Simulation summary

[SCAN] Bi3(TeO6)(BO3) (space group P63, No. 173): cell volume V = 390.3 Å³, number of formula units Z = 2